Simulation summary

When anatase hafnium dioxide is calculated with vdW-DF-C09, the unit cell volume is 167.6 Å³ and the number of atoms in the cell is 12.
We ran r2SCAN+rVV10 on monoclinic Br4 Cs1 O1 U1 (C2/m) and found that its unit cell volume is 445.9 Å³, its number of atoms in the cell is 14 and its volume per atom is 31.85 Å³.
When monoclinic As1 Nb1 P1 (C2/m) is calculated with HSE, the unit cell volume is 202.4 Å³, the number of formula units Z is 4 and the volume per atom is 16.87 Å³.
When monoclinic Al2 La6 Y1 (C2/m) is calculated with r²SCAN, the unit cell volume is 593.8 Å³ and the number of formula units Z is 2.
When tetragonal Pt1 Rh2 Sc1 (P4/mmm) is calculated with HSE, the unit cell volume (4 atoms) is 59.81 Å³.
We ran LAK on monoclinic Ga1 In2 N4 Sc1 (Cm) and found that its unit cell volume is 189.7 Å³, its number of formula units Z is 2 and its volume per atom is 11.85 Å³.
When trigonal C1 Mn6 (P-31m) is calculated with MACE-MPA-0 (machine-learned potential), the unit cell volume is 73.33 Å³ and the number of formula units Z is 1.
We ran PBEsol+U on smithsonite (ZnCO3) (R-3c) and found that its unit cell volume (hexagonal axes) is 261.8 Å³ and its number of atoms in the cell is 30.
We ran DFT-LDA on Mg2Mn2S3Te (Pm) and found that its unit cell volume is 150.7 Å³ and its number of atoms in the cell is 8.
We ran LAK on orthorhombic Cd2 S2 Se2 Sn1 (Fmm2) and found that its unit cell volume is 831.0 Å³, its number of atoms in the cell is 28 and its volume per atom is 29.68 Å³.
We ran revPBE on cubic Ag1 Au1 Mg2 (Fm-3m) and found that its unit cell volume (16 atoms) is 299.5 Å³ and its volume per atom is 18.72 Å³.
When tetragonal As1 Li2 Se4 Tl1 (I-42m) is calculated with DFT-LDA, the unit cell volume (16 atoms) is 375.1 Å³.